DFT results

Q: What does PET-OMat-S (machine-learned potential) give for chalcopyrite copper gallium sulfide?
A: The unit cell volume is 305.7 Å³ and the number of atoms in the cell is 16.